When Al₄NiRhRu₂ (P4mm) is calculated with HSE06, the lowest optical phonon at the zone centre (negative if imaginary) is 96.72 cm⁻¹.